Simulation summary

Crystal & Symmetry & Functional & Result \\
\hline
Tl2MoO4 & C2 & r²SCAN+U & cell volume V (Z = 4) 546.6 Å³ \\
Cs2AuI & R3m & DFT-r2SCAN & unit-cell volume (hexagonal axes, 12 atoms) 640.8 Å³; volume per atom 53.40 Å³ \\
C54 TiGe$_2$ & Fddd & HISS+SOC & volume of the conventional unit cell 370.6 Å³; number of formula units Z 8 \\
CrHf2S4 & C2/m & DFT-r2SCAN & unit cell volume (Z = 2) 266.8 Å³ \\
PtNbTi$_2$ & Fm$\bar{3}$m & optB86b-vdW & unit cell volume (16 atoms) 252.8 Å³ \\
Ta2Ag & P-1 & DFT-r2SCAN & unit cell volume (6 atoms) 107.6 Å³ \\
LiBiW2O8 & I-4 & MACE-MPA-0 (machine-learned potential) & unit cell volume 320.2 Å³; number of atoms in the cell 24 \\
BaCa & P4/mmm & MS1 & volume of the conventional unit cell 111.3 Å³; number of formula units Z 1 \\
L12 Pd3Fe & Pm-3m & DFT-PBE & volume of the conventional unit cell 58.87 Å³; number of formula units Z 1 \\
InGa2AlSb4 & I-4 & DFT-PBEsol & cell volume 482.5 Å³; number of atoms in the cell 16; volume per atom 30.16 Å³ \\
Y4MgZn5 & P4/mmm & DFT-r2SCAN & unit cell volume 216.0 Å³; number of atoms in the cell 10 \\
WTa & Pmm2 & DFT-PBEsol & cell volume 135.2 Å³; number of formula units Z 4; volume per atom 16.89 Å³ \\
Ir$_2$VTiY & I$\bar{4}$m2 & DFT-PBEsol & cell volume (10 atoms) 181.4 Å³; volume per atom 18.14 Å³ \\
YP$_2$ & P6/mmm & DFT (LDA) & unit-cell volume 52.98 Å³; number of atoms in the cell 3 \\
Cd$_3$Pd$_2$Rh$_2$Tb & Pn$\bar{3}$m & DFT-r2SCAN & unit cell volume (16 atoms) 277.6 Å³; volume per atom 17.35 Å³ \\
SiSeH2 & P4/mmm & PET-OMAD-S (machine-learned potential) & cell volume 53.89 Å³; number of atoms in the cell 4 \\